{"compound": "rhombohedral Sr3MgPtO6", "space_group": "R-3c", "system": "magnesium vacancy, growth conditions most conducive to defect formation", "method": "r2SCAN with HSE06 band edges", "energy of defect formation with the Fermi level at the gap centre [eV]": -0.08}
{"compound": "orthorhombic Cs2RbInP2", "space_group": "Ibam", "system": "tin-on-indium substitution, growth conditions most conducive to defect formation", "method": "r2SCAN+rVV10 with HSE06 band edges", "remark": "further charges may be stable", "energy of defect formation with the Fermi level at the gap centre [eV]": 0.08}
{"compound": "triclinic Tl2GeSe3", "space_group": "P-1", "system": "selenium-on-thallium antisite defect, Wyckoff position 2i (0.11, 0.44, 0.33), at the chemical potential limit that most favours the defect", "method": "r2SCAN+rVV10 with HSE06 band edges", "energy of defect formation with the Fermi level at the gap centre [eV]": 1.17}
{"compound": "orthorhombic ordered Hg0.5Cd0.5Te", "space_group": "Pmn21", "system": "cadmium interstitial, growth conditions most conducive to defect formation", "method": "r2SCAN+rVV10 with HSE06 band edges", "remark": "further charges may be stable", "energy of defect formation with the Fermi level at the gap centre [eV]": 1.35}
{"compound": "Sc(TeO3)F", "space_group": "Pnna", "system": "V on Sc's site, site 4d at 0.07 0.25 0.25, in the growth that favours it most", "method": "r2SCAN with HSE06 band edges", "energy of defect formation with the Fermi level at the gap centre [eV]": 0.94}
{"compound": "Ge7Si9", "space_group": "Pm", "system": "B on Ge's site, site 1b at 0.38 0.5 1.0, in the growth that favours it most", "method": "r2SCAN with HSE06 band edges", "energy of defect formation with the Fermi level at the gap centre [eV]": 0.63}
{"compound": "orthorhombic MgZn2O3", "space_group": "Imm2", "system": "chromium-on-magnesium substitution, growth conditions most conducive to defect formation", "method": "r2SCAN with HSE06 band edges", "remark": "further charges may be stable", "energy of defect formation with the Fermi level at the gap centre [eV]": 0.12}
{"compound": "monoclinic LiBeN", "space_group": "P21/c", "system": "beryllium vacancy, growth conditions most conducive to defect formation", "method": "r2SCAN with HSE06 band edges", "energy of defect formation with the Fermi level at the gap centre [eV]": 3.33}
{"compound": "tetragonal MgHgSn2P4", "space_group": "I-4", "system": "magnesium-on-mercury antisite defect, growth conditions most conducive to defect formation", "method": "r2SCAN+rVV10 with HSE06 band edges", "remark": "Its formation energy is below zero at every Fermi level, so either the crystal takes up this defect in bulk, or a competing phase that would limit it isn't listed", "energy of defect formation with the Fermi level at the gap centre [eV]": -0.38}
{"compound": "hexagonal KNbS2", "space_group": "P63/mmc", "system": "nitrogen-on-sulfur substitution, growth conditions most conducive to defect formation", "method": "r2SCAN with HSE06 band edges", "energy of defect formation with the Fermi level at the gap centre [eV]": 2.13}
{"compound": "pseudowollastonite-type SrSiO3", "system": "aluminum-on-silicon substitution, Wyckoff position 8f (0.12, 0.46, 0.25), at the chemical potential limit most favorable to the defect", "method": "r2SCAN with HSE06 band edges", "remark": "further charges may be stable", "energy of defect formation with the Fermi level at the gap centre [eV]": 0.31}
{"compound": "tetradymite-type Sb2Te2Se", "space_group": "R-3m", "system": "N on Te's site, in the growth that favours it most", "method": "r2SCAN+rVV10 with HSE06 band edges", "energy of defect formation with the Fermi level at the gap centre [eV]": 2.55}
{"compound": "monoclinic KCu3Te2", "space_group": "C2/m", "system": "interstitial hydrogen atom, growth conditions most conducive to defect formation", "method": "r2SCAN with HSE06 band edges", "energy of defect formation with the Fermi level at the gap centre [eV]": 1.00}
{"compound": "monoclinic BiSb3Se6", "space_group": "P21/m", "system": "antimony-on-bismuth antisite defect, growth conditions most conducive to defect formation", "method": "r2SCAN+rVV10 with HSE06 band edges", "energy of defect formation with the Fermi level at the gap centre [eV]": 0.02}
{"compound": "trigonal Mg2ZnO3", "space_group": "P-3m1", "system": "zinc interstitial, growth conditions most conducive to defect formation", "method": "r2SCAN with HSE06 band edges", "remark": "further charges may be stable", "energy of defect formation with the Fermi level at the gap centre [eV]": 3.79}
{"compound": "monoclinic RbH2PO3", "space_group": "P21/c", "system": "rubidium vacancy, defect on 4e at 0.4, 0.24, 0.49, at the chemical potentials of the phases the host would decompose to", "method": "r2SCAN with HSE06 band edges", "remark": "further charges may be stable", "energy of defect formation with the Fermi level at the gap centre [eV]": 1.31}
{"compound": "Ag2CdSiSe2S2", "space_group": "C2", "system": "Al on Si's site, in the growth that favours it most", "method": "r2SCAN with HSE06 band edges", "energy of defect formation with the Fermi level at the gap centre [eV]": 0.28}
{"compound": "monoclinic C12H10CdN2O8", "space_group": "P2/c", "system": "carbon vacancy, 4g site (0.44, 0.29, 0.53), chemical potentials set by the decomposition products", "method": "r2SCAN+rVV10 with HSE06 band edges", "energy of defect formation with the Fermi level at the gap centre [eV]": 0.51}
{"compound": "orthorhombic Y2Se3", "space_group": "Fddd", "system": "calcium-on-yttrium substitution, Wyckoff site 16g, x = 0.12, y = 0.12, z = 0.38, growth conditions minimizing the defect's E_form", "method": "r2SCAN+rVV10 with HSE06 band edges", "energy of defect formation with the Fermi level at the gap centre [eV]": 0.50}
{"compound": "orthorhombic BaGe2", "space_group": "Pnma", "system": "indium-on-germanium substitution, growth environment most conducive to this defect, lattice site 4c (0.42, 0.25, 0.59)", "method": "r2SCAN with HSE06 band edges", "energy of defect formation with the Fermi level at the gap centre [eV]": 0.66}
{"compound": "triclinic ZnIn2TeSe3", "space_group": "P1", "system": "selenium vacancy, Wyck. 1a, frac. coords. 0.65 0.62 0.75, most defect-favoring growth limit", "method": "r2SCAN+rVV10 with HSE06 band edges", "remark": "further charges may be stable", "energy of defect formation with the Fermi level at the gap centre [eV]": 1.45}
{"compound": "Mg3(BO3)2", "space_group": "Pnnm", "system": "N on O's site, site 4g at 0.25 0.68 0, in the growth that favours it most", "method": "r2SCAN with HSE06 band edges", "energy of defect formation with the Fermi level at the gap centre [eV]": 2.02}
{"compound": "rhombohedral Ag3NSeO3", "space_group": "R3c", "system": "nickel-on-silver substitution, μi fixed by the host's decomposition phases", "method": "r2SCAN with HSE06 band edges", "energy of defect formation with the Fermi level at the gap centre [eV]": 1.48}
{"compound": "cubic ordered Cd0.25Zn0.75S", "space_group": "P-43m", "system": "cadmium vacancy, growth conditions most conducive to defect formation", "method": "r2SCAN with HSE06 band edges", "remark": "further charges may be stable", "energy of defect formation with the Fermi level at the gap centre [eV]": 1.50}
{"compound": "CaV2O6", "space_group": "C2/m", "system": "interstitial Ca, in the growth that favours it most", "method": "r2SCAN with HSE06 band edges", "remark": "further charges may be stable", "energy of defect formation with the Fermi level at the gap centre [eV]": -0.26}
{"compound": "SrMg2As2", "space_group": "P-3m1", "system": "Mg vacancy, in the growth that favours it most", "method": "r2SCAN+rVV10 with HSE06 band edges", "energy of defect formation with the Fermi level at the gap centre [eV]": 1.27}
{"compound": "Al5C3N", "space_group": "P63mc", "system": "interstitial H, in the growth that favours it most", "method": "r2SCAN with HSE06 band edges", "remark": "further charges may be stable", "energy of defect formation with the Fermi level at the gap centre [eV]": 1.11}
{"compound": "Zn2GeSiP4", "space_group": "I-4", "system": "Si on Ge's site, in the growth that favours it most", "method": "r2SCAN with HSE06 band edges", "energy of defect formation with the Fermi level at the gap centre [eV]": 0.00}
{"compound": "tetragonal Mg2SnGeP4", "space_group": "I-4", "system": "magnesium-on-tin antisite defect, growth conditions most conducive to defect formation", "method": "r2SCAN with HSE06 band edges", "energy of defect formation with the Fermi level at the gap centre [eV]": 1.52}